Calculated properties

MgIn2SeS2Te in P1, on the lattice of MgGa2SeS2Te / HSE06 / computed Eg (direct) 2.312 eV
Sc2Pt in P-62m / r2SCAN / Sc 3d PDOS at EF (states/eV/Sc atom) 1.09 / Pt 5d PDOS at EF (states/eV/Pt atom) 0.14
TiMo2Al2 in P4/mbm, (100) surface, 10.1 Å film / rev-vdW-DF2 / D(E) averaged from about 0.2 eV below to about 0.2 eV above EF 0.738 states/eV per atom
BaSbF5 in Pbcm, p-type transport / HSE06 + SOC / Seebeck coefficient at 900 K and a carrier concentration of 1e+18 cm⁻³ 751 uV/K / Seebeck coefficient at 900 K and a carrier concentration of 1e+19 cm⁻³ 552 uV/K / Seebeck coefficient at 900 K and a carrier concentration of 1e+20 cm⁻³ 355 uV/K / Seebeck coefficient at 900 K and a carrier concentration of 1e+21 cm⁻³ 169 uV/K
Y3Au3Bi4 in I-43d, absolute temperature 300 K / r2SCAN+rVV10 / frequency ω at which the normalized cumulative κL of 100 nm grains reaches 50% 28 cm^-1 / frequency ω at which the normalized cumulative κL of 100 nm grains reaches 90% 77 cm^-1
Ta2Re4Mo in C2/m / optB86b-vdW / average volume per atom 15.7 Å^3/atom
NbFeRuAl in F-43m / r2SCAN / dω_max/dP 2.4 cm-1/GPa / −∂ln ν/∂ln V for the topmost phonon mode 1.71 / minimum phonon Gruneisen parameter with a low-frequency cutoff of 50 cm-1 1.65 / bulk modulus 235 GPa
silicon carbide (SiC) in F-43m, Mo_{i} diffusion, 3C, charge state 0 / HSE06 / 3D migration barrier 2.73 eV
BeVO2 in P3m1 / r2SCAN+U / bulk elastic modulus 171 GPa
Zn2Ga3RhO8 in R-3m / r2SCAN / modulus of rigidity (G) 82 GPa / Young's modulus 216 GPa
ordered Cs0.5Na0.5VCl4 in R-3 / r2SCAN+U+rVV10 / local magnetic moment on V 1.66 μ_B
KLiSe in P4/nmm, absolute temperature 300 K / r2SCAN / lattice thermal conductivity (kL) 3.8 W/m·K / monoisotopic lattice thermal conductivity 4.0 W/m·K / lattice thermal conductivity at a grain size of 100 nm 3.1 W/m·K / lattice thermal diffusivity 2.4 mm²/s / volumetric specific heat at constant volume 1.58 MJ/(m³ K) / anharmonic phonon linewidth as a percentage of phonon frequency (weighted by heat capacity) 1.9
SrPt3Au9 in C2/m / r2SCAN / per-atom electron population of the occupied Pt(5d) states 9.2 / barycentre of the filled part of the Pt 5d band referenced to the Fermi energy -2.70 eV / per-atom electron population of the occupied Au(5d) states 9.8 / barycentre of the filled part of the Au 5d band referenced to the Fermi energy -4.06 eV
arsenic selenide (As2Se3) in C2/m / a photovoltaic cell's simulation (drift-diffusion, with HSE06's gap and AMSET on r2SCAN's bands) / laser power converter efficiency at a wavelength of 638 nm 25.2 % / fill factor under 638 nm laser illumination 77 % / short-circuit responsivity under a 638 nm laser 514 mA/W / open-circuit voltage (VOC) at a laser wavelength of 638 nm 0.64 V
HfZr6Zn5 in Immm / r2SCAN / ε2 at 0.5 eV excluding the intraband (Drude) term 91 / ε2 at 0.75 eV excluding the intraband (Drude) term 58 / ε2 at 1 eV excluding the intraband (Drude) term 43 / ε2 at 1.25 eV excluding the intraband (Drude) term 32 / ε2 at 1.5 eV excluding the intraband (Drude) term 27 / ε2 at 2 eV excluding the intraband (Drude) term 20
C26H28CoN2O10 in P-1 / r2SCAN+rVV10 / Js 0.061 T
Sc4GeSe2S in P2/m / r2SCAN / per-atom electron population of the occupied Se(4p) states 4.8 / barycentre of the filled part of the Se 4p band referenced to the Fermi energy -4.81 eV / per-atom electron population of the occupied S(3p) states 4.8 / barycentre of the filled part of the S 3p band referenced to the Fermi energy -5.47 eV
BaMg5Au2 in Immm, In at the Mg position (2-fold site), substituted fraction x = 1/20 / r2SCAN / unit-cell edge length a 4.410 Å / lattice parameter b 8.181 Å / length of lattice vector c 10.94 Å / mean dopant-site bond length (CN = 2) 2.808 Å / relative change in volume per atom -0.067 %
Na4FeAl3O8 in P1 / r2SCAN+U shifted to the HSE06 gap / long-wavelength refractive index 1.62 / high-frequency relative permittivity 2.61 / index of refraction at 589 nm 1.64 / birefringence in the long-wavelength limit 0.008 / birefringence (λ = 589 nm) 0.008 / Abbe number Vd 38
C14H16CdN2O6S in C2/c / r2SCAN+rVV10 / energy above the convex hull 149 meV atom⁻¹ / cohesive energy per atom 4.84 eV/atom / density 2.10 g/cm³
Fe7Ir in Im-3m / r2SCAN / site magnetic moment (max.) 2.92 μ_B / Js 2.38 T / abs((N_↑ − N_↓)/(N_↑ + N_↓)) at EF 66 % / energy by which FM order is favored over the best competing order 159 meV per magnetic atom
ZrIr in Cmcm / r2SCAN / imaginary part of the interband dielectric function averaged over 800–2500 nm 29.7 / average C_abs/V of a small sphere in water (λ = 700–1350 nm) 4.0 μm² per μm³ / average C_abs/V of a small sphere in water (λ = 400–700 nm) 11.9 μm² per μm³
Y3Pd7As4 in C2/m / r2SCAN / ε2 at 3 eV excluding the intraband (Drude) term 13 / ε2 at 5 eV excluding the intraband (Drude) term 7.2
KNaSb2Se4 in P1 / r2SCAN / high-frequency relative permittivity 6.49